DFT results

According to PET-MAD-S 1.6 (machine-learned potential), Sr2OS in R-3m, #166 has a unit cell volume (hexagonal axes, 12 atoms) of 263.2 Å³.

At the DFT (r2SCAN) level, wurtzstannite copper zinc tin sulfide shows a cell volume (16 atoms) of 317.2 Å³.

At the PET-OMAD-S (machine-learned potential) level, hcp strontium shows a conventional cell volume of 104.2 Å³, a number of atoms in the cell of 2 and a volume per atom of 52.11 Å³.

According to DFT-PBEsol, HgCd4Se5 in I-4, #82 has a cell volume of 568.0 Å³ and a number of formula units Z of 2.

At the r2SCAN+SOC level, MoLaN3 in Pmc21, #26 shows a unit-cell volume (10 atoms) of 137.0 Å³ and a volume per atom of 13.70 Å³.

According to PET-OMAD-S (machine-learned potential), cubic potassium antimonide has a unit cell volume (Z = 4) of 588.8 Å³.

At the DFT (r2SCAN) level, 2H-AuAlO2 in P63/mmc shows a cell volume V of 89.02 Å³ and a number of formula units Z of 2.

At the r2SCAN+rVV10 level, Pt6NdB2 in P6/mmm, #191 shows a volume of the conventional unit cell of 148.6 Å³ and a number of formula units Z of 1.

At the DFT-PBEsol level, ullmannite-type NiSbSe shows a cell volume V (12 atoms) of 219.0 Å³.

According to PET-OMat-S (machine-learned potential), Ga2Sn4BiAs in C2 has a volume of the unit cell (16 atoms) of 526.5 Å³.

According to PET-MAD-S 1.6 (machine-learned potential), anhydrite II (calcium sulphate) has a unit cell volume of 304.6 Å³ and a number of formula units Z of 4.

At the r2SCAN+D4 level, HgMg4S5 in I-4m2 shows a volume of the unit cell (20 atoms) of 461.6 Å³.